Within r2SCAN+rVV10 with HSE06 band edges, a vacancy on the nitrogen sublattice ($\mathrm{V_{N}}$) in C$_{16}$H$_{12}$N$_2$O$_8$ (P$\bar{1}$) (Wyckoff 2i, at 0.23 0.19 0.63 in direct coordinates) is found to have a zero-phonon line for hole capture in charge state -1 of 2.90 eV, a lattice relaxation energy for hole capture by the -1 charge state of 0.34 eV, an avg. phonon energy (h⁺ capture at q = -1) of 106 meV, an emission peak energy for radiative hole capture in charge state -1 of 2.56 eV and an emission bandwidth at room temperature for hole capture by a center of charge -1 of 0.45 eV. Li on Hg's site in MgHgCd2S4 (I-42m) was studied in r2SCAN+rVV10 with HSE06 band edges (remark: further charges may be stable), where its E$_{ZPL}$ (electron capture, initial charge 0) equals 1.92 eV, its Franck–Condon relaxation energy on electron trapping by the 0 charge state equals 0.76 eV, its mean phonon energy ħω for electron capture at q = 0 equals 22 meV, its lower limit of the Huang-Rhys parameter for electron capture at q = 0 equals 33.9, its classical activation energy for non-radiative electron capture by a centre of charge 0 equals 0.44 eV and its photoluminescence peak energy for radiative recombination of a conduction-band electron with the defect in charge state 0 equals 1.16 eV. Within r2SCAN with HSE06 band edges, a lanthanum dopant on a barium site ($\mathrm{La_{Ba}}$) in Ba$_6$Sc$_2$Al$_4$O$_{15}$ (P2/c) (at (x, y, z) = (0.5, 0.25, 0.58), Wyckoff 4g) is found to have a zero-phonon line for hole capture in charge state 0 of 4.83 eV, a lattice relaxation energy for hole capture by the 0 charge state of 1.18 eV, an avg. phonon energy (h⁺ capture at q = 0) of 62 meV, a HR factor S, lower limit (h⁺ capture, charge state 0) of 18.9, a classical barrier for nonradiative hole capture in charge state 0 of 2.83 eV and an emission peak energy for radiative hole capture in charge state 0 of 3.65 eV. Within r2SCAN with HSE06 band edges, a chromium dopant on a copper site ($\mathrm{Cr_{Cu}}$) in Cu$_2$CdSiTeSe$_3$ (Cm) is found to have a zero-phonon line for hole capture in charge state 0 of 0.78 eV, a lattice relaxation energy for hole capture by the 0 charge state of 0.10 eV, an emission peak energy for radiative hole capture in charge state 0 of 0.67 eV and an emission bandwidth at room temperature for hole capture by a center of charge 0 of 0.17 eV. Within r2SCAN with HSE06 band edges, a magnesium dopant on a lutetium site ($\mathrm{Mg_{Lu}}$) in X1-LSO (Wyckoff 4e, x = 0.03, y = 0.12, z = 0.23) (remark: further charges may be stable) is found to have an E$_{ZPL}$ (electron capture, initial charge 0) of 5.37 eV, a Franck–Condon relaxation energy on electron trapping by the 0 charge state of 1.50 eV, a mean phonon energy ħω for electron capture at q = 0 of 48 meV, a lower limit of the Huang-Rhys parameter for electron capture at q = 0 of 30.9, a classical activation energy for non-radiative electron capture by a centre of charge 0 of 2.50 eV and a photoluminescence peak energy for radiative recombination of a conduction-band electron with the defect in charge state 0 of 3.87 eV. Si on Al's site in BaGaAlTe4 (P4/nbm) was studied in r2SCAN+rVV10 with HSE06 band edges, where its zero-phonon line for hole capture in charge state 0 equals 1.46 eV, its lattice relaxation energy for hole capture by the 0 charge state equals 0.17 eV, its avg. phonon energy (h⁺ capture at q = 0) equals 17 meV, its HR factor S, lower limit (h⁺ capture, charge state 0) equals 9.6, its classical barrier for nonradiative hole capture in charge state 0 equals 2.49 eV and its emission peak energy for radiative hole capture in charge state 0 equals 1.29 eV. Within r2SCAN with HSE06 band edges, a chromium dopant on an aluminum site ($\mathrm{Cr_{Al}}$) in Ba$_2$Al$_2$O$_5$ (Imma) (Wyckoff 4e, x = 0, y = 0.25, z = 0.07) (remark: The perfect crystal gains by a distortion that a defect or a carrier set off in another calculation, so it is probably unstable at 0 K, and these numbers are for the undistorted form) is found to have a zero-phonon line for hole capture in charge state 0 of 2.28 eV, a lattice relaxation energy for hole capture by the 0 charge state of 1.41 eV, an avg. phonon energy (h⁺ capture at q = 0) of 59 meV, a HR factor S, lower limit (h⁺ capture, charge state 0) of 23.8, a classical barrier for nonradiative hole capture in charge state 0 of 0.13 eV and an emission peak energy for radiative hole capture in charge state 0 of 0.87 eV. Ni on Mg's site in akimotoite (MgSiO3) (R-3) was studied in r2SCAN with HSE06 band edges, where its zero-phonon line for hole capture in charge state -1 equals 6.04 eV, its lattice relaxation energy for hole capture by the -1 charge state equals 1.21 eV, its avg. phonon energy (h⁺ capture at q = -1) equals 80 meV, its HR factor S, lower limit (h⁺ capture, charge state -1) equals 15.2, its classical barrier for nonradiative hole capture in charge state -1 equals 4.79 eV and its emission peak energy for radiative hole capture in charge state -1 equals 4.82 eV. A silicon dopant on an antimony site ($\mathrm{Si_{Sb}}$) in SrSb$_2$F$_{12}$ (P$\bar{1}$) was studied in r2SCAN+rVV10 with HSE06 band edges (remark: further charges may be stable), where its E$_{ZPL}$ (electron capture, initial charge 0) equals 3.13 eV, its Franck–Condon relaxation energy on electron trapping by the 0 charge state equals 2.30 eV, its mean phonon energy ħω for electron capture at q = 0 equals 66 meV, its lower limit of the Huang-Rhys parameter for electron capture at q = 0 equals 34.6 and its classical activation energy for non-radiative electron capture by a centre of charge 0 equals 0.08 eV. A fluorine dopant on a tellurium site ($\mathrm{F_{Te}}$) in Au$_3$NbTe$_4$ (P$\bar{4}$3m) was studied in r2SCAN+rVV10 with HSE06 band edges, where its zero-phonon line for hole capture in charge state 0 equals 0.92 eV, its lattice relaxation energy for hole capture by the 0 charge state equals 0.31 eV, its avg. phonon energy (h⁺ capture at q = 0) equals 24 meV, its classical barrier for nonradiative hole capture in charge state 0 equals 0.31 eV, its emission peak energy for radiative hole capture in charge state 0 equals 0.61 eV and its emission bandwidth at room temperature for hole capture by a center of charge 0 equals 0.31 eV. C on As's site in SrCaMgSbAs (Cmc21) was studied in r2SCAN+rVV10 with HSE06 band edges, where its E$_{ZPL}$ (electron capture, initial charge 0) equals 1.04 eV, its Franck–Condon relaxation energy on electron trapping by the 0 charge state equals 0.33 eV, its mean phonon energy ħω for electron capture at q = 0 equals 24 meV, its lower limit of the Huang-Rhys parameter for electron capture at q = 0 equals 13.3, its classical activation energy for non-radiative electron capture by a centre of charge 0 equals 0.39 eV and its photoluminescence peak energy for radiative recombination of a conduction-band electron with the defect in charge state 0 equals 0.71 eV. Within r2SCAN with HSE06 band edges, a carbon dopant on a nitrogen site ($\mathrm{C_{N}}$) in ordered In$_{0.5}$Al$_{0.5}$N (I$\bar{4}$2d) is found to have a zero-phonon line for hole capture in charge state -1 of 1.47 eV, a lattice relaxation energy for hole capture by the -1 charge state of 0.40 eV, an avg. phonon energy (h⁺ capture at q = -1) of 59 meV and a HR factor S, lower limit (h⁺ capture, charge state -1) of 6.8. Zn on Te's site in MgZnTe2 (I-42d) was studied in r2SCAN+rVV10 with HSE06 band edges, where its E$_{ZPL}$ (electron capture, initial charge +1) equals 1.65 eV, its Franck–Condon relaxation energy on electron trapping by the +1 charge state equals 0.63 eV, its mean phonon energy ħω for electron capture at q = +1 equals 14 meV, its lower limit of the Huang-Rhys parameter for electron capture at q = +1 equals 44.7, its classical activation energy for non-radiative electron capture by a centre of charge +1 equals 0.41 eV and its photoluminescence peak energy for radiative recombination of a conduction-band electron with the defect in charge state +1 equals 1.02 eV. Within r2SCAN with HSE06 band edges, interstitial nitrogen ($\mathrm{N_{i}}$) in ordered Ga$_{0.5}$Al$_{0.5}$N (I$\bar{4}$2d) (remark: further charges may be stable) is found to have a zero-phonon line for hole capture in charge state 0 of 2.15 eV, a lattice relaxation energy for hole capture by the 0 charge state of 1.13 eV, an avg. phonon energy (h⁺ capture at q = 0) of 81 meV, a HR factor S, lower limit (h⁺ capture, charge state 0) of 14.1, a classical barrier for nonradiative hole capture in charge state 0 of 0.23 eV and an emission peak energy for radiative hole capture in charge state 0 of 1.02 eV. Within r2SCAN with HSE06 band edges, interstitial zirconium ($\mathrm{Zr_{i}}$) in Ba$_4$Zr$_3$O$_{10}$ (I4/mmm) is found to have a zero-phonon line for hole capture in charge state +3 of 4.14 eV, a lattice relaxation energy for hole capture by the +3 charge state of 1.24 eV, an avg. phonon energy (h⁺ capture at q = +3) of 58 meV, a HR factor S, lower limit (h⁺ capture, charge state +3) of 21.5, a classical barrier for nonradiative hole capture in charge state +3 of 1.70 eV and an emission peak energy for radiative hole capture in charge state +3 of 2.90 eV. A palladium dopant on a silicon site ($\mathrm{Pd_{Si}}$) in beta-silicon nitride (P6$_3$/m) was studied in DFT-HSE06, where its E$_{ZPL}$ (electron capture, initial charge -1) equals 3.11 eV, its Franck–Condon relaxation energy on electron trapping by the -1 charge state equals 0.96 eV, its mean phonon energy ħω for electron capture at q = -1 equals 81 meV, its classical activation energy for non-radiative electron capture by a centre of charge -1 equals 1.20 eV, its photoluminescence peak energy for radiative recombination of a conduction-band electron with the defect in charge state -1 equals 2.15 eV and its full width at half maximum of the emission band at room temperature for electron capture at charge -1 equals 0.69 eV. Within r2SCAN+rVV10 with HSE06 band edges, interstitial calcium ($\mathrm{Ca_{i}}$) in Ca$_2$MgAs$_2$ (Cmc2$_1$) (remark: further charges may be stable) is found to have a zero-phonon line for hole capture in charge state +1 of 1.71 eV and an avg. phonon energy (h⁺ capture at q = +1) of 24 meV. Within r2SCAN with HSE06 band edges, Al vacancy in Al6Ge5 (R-3c) is found to have a zero-phonon line for hole capture in charge state -2 of 0.42 eV, a lattice relaxation energy for hole capture by the -2 charge state of 0.20 eV, an avg. phonon energy (h⁺ capture at q = -2) of 16 meV, a HR factor S, lower limit (h⁺ capture, charge state -2) of 12.2 and a classical barrier for nonradiative hole capture in charge state -2 of 0.06 eV. Within r2SCAN with HSE06 band edges, interstitial uranium ($\mathrm{U_{i}}$) in uranyl chloride (UO$_2$Cl$_2$) (Pnma) (remark: further charges may be stable) is found to have a zero-phonon line for hole capture in charge state +1 of 1.82 eV, a lattice relaxation energy for hole capture by the +1 charge state of 0.53 eV, an avg. phonon energy (h⁺ capture at q = +1) of 45 meV, a HR factor S, lower limit (h⁺ capture, charge state +1) of 11.8 and an emission peak energy for radiative hole capture in charge state +1 of 1.29 eV. Antisite thallium on the selenium sublattice ($\mathrm{Tl_{Se}}$) in TlDySe$_2$ (R$\bar{3}$m) was studied in r2SCAN+rVV10 with HSE06 band edges (remark: further charges may be stable), where its zero-phonon line for hole capture in charge state -1 equals 0.95 eV, its lattice relaxation energy for hole capture by the -1 charge state equals 0.30 eV, its avg. phonon energy (h⁺ capture at q = -1) equals 11 meV, its HR factor S, lower limit (h⁺ capture, charge state -1) equals 26.0, its classical barrier for nonradiative hole capture in charge state -1 equals 0.36 eV and its emission peak energy for radiative hole capture in charge state -1 equals 0.65 eV. A lithium dopant on a strontium site ($\mathrm{Li_{Sr}}$) in SrMgB$_2$O$_5$ (P2$_1$/c) was studied in r2SCAN with HSE06 band edges (remark: further charges may be stable), where its E$_{ZPL}$ (electron capture, initial charge 0) equals 4.68 eV, its Franck–Condon relaxation energy on electron trapping by the 0 charge state equals 1.37 eV, its mean phonon energy ħω for electron capture at q = 0 equals 86 meV, its classical activation energy for non-radiative electron capture by a centre of charge 0 equals 1.99 eV, its photoluminescence peak energy for radiative recombination of a conduction-band electron with the defect in charge state 0 equals 3.30 eV and its full width at half maximum of the emission band at room temperature for electron capture at charge 0 equals 0.84 eV. Within r2SCAN+rVV10 with HSE06 band edges, a vacancy on the mercury sublattice ($\mathrm{V_{Hg}}$) in ordered Hg$_{0.25}$Cd$_{0.75}$Te (P$\bar{4}$3m) (remark: further charges may be stable) is found to have an E$_{ZPL}$ (electron capture, initial charge -1) of 0.78 eV, a Franck–Condon relaxation energy on electron trapping by the -1 charge state of 0.39 eV, a mean phonon energy ħω for electron capture at q = -1 of 9 meV, a lower limit of the Huang-Rhys parameter for electron capture at q = -1 of 41.6, a classical activation energy for non-radiative electron capture by a centre of charge -1 of 0.10 eV and a photoluminescence peak energy for radiative recombination of a conduction-band electron with the defect in charge state -1 of 0.40 eV. Interstitial oxygen ($\mathrm{O_{i}}$) in triclinic silver dimolybdate was studied in r2SCAN with HSE06 band edges, where its zero-phonon line for hole capture in charge state -1 equals 1.76 eV and its lattice relaxation energy for hole capture by the -1 charge state equals 1.18 eV. A tin dopant on a gallium site ($\mathrm{Sn_{Ga}}$) in Ga$_2$SiSe (I$\bar{4}$2d) was studied in r2SCAN with HSE06 band edges, where its zero-phonon line for hole capture in charge state 0 equals 1.40 eV, its lattice relaxation energy for hole capture by the 0 charge state equals 0.36 eV, its avg. phonon energy (h⁺ capture at q = 0) equals 18 meV, its HR factor S, lower limit (h⁺ capture, charge state 0) equals 19.8, its classical barrier for nonradiative hole capture in charge state 0 equals 0.75 eV and its emission peak energy for radiative hole capture in charge state 0 equals 1.04 eV. A fluorine dopant on a sulfur site ($\mathrm{F_{S}}$) in barium trisulfide (BaS$_3$) (P$\bar{4}$2$_1$m) (Wyckoff 4e, x = 0.18, y = 0.68, z = 0.48) was studied in r2SCAN+rVV10 with HSE06 band edges, where its E$_{ZPL}$ (electron capture, initial charge 0) equals 1.60 eV, its Franck–Condon relaxation energy on electron trapping by the 0 charge state equals 0.46 eV, its mean phonon energy ħω for electron capture at q = 0 equals 34 meV, its lower limit of the Huang-Rhys parameter for electron capture at q = 0 equals 13.6, its classical activation energy for non-radiative electron capture by a centre of charge 0 equals 0.70 eV and its photoluminescence peak energy for radiative recombination of a conduction-band electron with the defect in charge state 0 equals 1.14 eV. A zirconium dopant on an yttrium site ($\mathrm{Zr_{Y}}$) in YBiO$_3$ (Pnma) was studied in r2SCAN with HSE06 band edges, where its zero-phonon line for hole capture in charge state -1 equals 2.53 eV, its lattice relaxation energy for hole capture by the -1 charge state equals 0.89 eV, its avg. phonon energy (h⁺ capture at q = -1) equals 44 meV, its classical barrier for nonradiative hole capture in charge state -1 equals 0.76 eV, its emission peak energy for radiative hole capture in charge state -1 equals 1.64 eV and its emission bandwidth at room temperature for hole capture by a center of charge -1 equals 0.56 eV. Within r2SCAN with HSE06 band edges, O vacancy in β-SbO2 (C2/c) (site 8f at 0.19 0.45 0.68) is found to have an E$_{ZPL}$ (electron capture, initial charge +2) of 1.76 eV, a Franck–Condon relaxation energy on electron trapping by the +2 charge state of 1.02 eV, a mean phonon energy ħω for electron capture at q = +2 of 47 meV, a lower limit of the Huang-Rhys parameter for electron capture at q = +2 of 21.8, a classical activation energy for non-radiative electron capture by a centre of charge +2 of 0.13 eV and a photoluminescence peak energy for radiative recombination of a conduction-band electron with the defect in charge state +2 of 0.73 eV. Within r2SCAN with HSE06 band edges, Sc on Y's site in YScO3 (P63cm) (site 4b at 1/3 2/3 0.04) is found to have an E$_{ZPL}$ (electron capture, initial charge +1) of 4.22 eV, a Franck–Condon relaxation energy on electron trapping by the +1 charge state of 0.85 eV, a mean phonon energy ħω for electron capture at q = +1 of 60 meV, a lower limit of the Huang-Rhys parameter for electron capture at q = +1 of 14.3, a classical activation energy for non-radiative electron capture by a centre of charge +1 of 3.34 eV and a photoluminescence peak energy for radiative recombination of a conduction-band electron with the defect in charge state +1 of 3.37 eV. Si on B's site in SrB2S4 (P21/c) (site 4e at 0.47 0.58 0.57) was studied in r2SCAN with HSE06 band edges, where its zero-phonon line for hole capture in charge state -1 equals 2.12 eV, its lattice relaxation energy for hole capture by the -1 charge state equals 1.07 eV, its avg. phonon energy (h⁺ capture at q = -1) equals 36 meV, its classical barrier for nonradiative hole capture in charge state -1 equals 0.25 eV, its emission peak energy for radiative hole capture in charge state -1 equals 1.04 eV and its emission bandwidth at room temperature for hole capture by a center of charge -1 equals 0.60 eV. A tellurium dopant on an antimony site ($\mathrm{Te_{Sb}}$) in chalcostibite-type copper antimony diselenide was studied in r2SCAN+rVV10 with HSE06 band edges, where its zero-phonon line for hole capture in charge state 0 equals 0.65 eV, its lattice relaxation energy for hole capture by the 0 charge state equals 0.33 eV, its avg. phonon energy (h⁺ capture at q = 0) equals 12 meV, its HR factor S, lower limit (h⁺ capture, charge state 0) equals 26.9, its classical barrier for nonradiative hole capture in charge state 0 equals 0.08 eV and its emission peak energy for radiative hole capture in charge state 0 equals 0.33 eV. A tungsten dopant on a tantalum site ($\mathrm{W_{Ta}}$) in ordered LiTa$_{0.25}$Nb$_{0.75}$O$_3$ (R3) was studied in DFT-HSE06 (remark: further charges may be stable), where its zero-phonon line for hole capture in charge state 0 equals 4.16 eV, its lattice relaxation energy for hole capture by the 0 charge state equals 0.97 eV, its avg. phonon energy (h⁺ capture at q = 0) equals 86 meV, its HR factor S, lower limit (h⁺ capture, charge state 0) equals 11.3, its classical barrier for nonradiative hole capture in charge state 0 equals 2.62 eV and its emission peak energy for radiative hole capture in charge state 0 equals 3.19 eV. Within r2SCAN with HSE06 band edges, a vacancy on the lithium sublattice ($\mathrm{V_{Li}}$) in lithium orthoniobate (Li$_3$NbO$_4$) (P2/c) (Wyckoff position 2f (0.5, 0.87, 0.25)) (remark: further charges may be stable) is found to have an E$_{ZPL}$ (electron capture, initial charge 0) of 4.41 eV, a Franck–Condon relaxation energy on electron trapping by the 0 charge state of 1.63 eV, a mean phonon energy ħω for electron capture at q = 0 of 60 meV, a lower limit of the Huang-Rhys parameter for electron capture at q = 0 of 27.3, a classical activation energy for non-radiative electron capture by a centre of charge 0 of 1.18 eV and a photoluminescence peak energy for radiative recombination of a conduction-band electron with the defect in charge state 0 of 2.78 eV.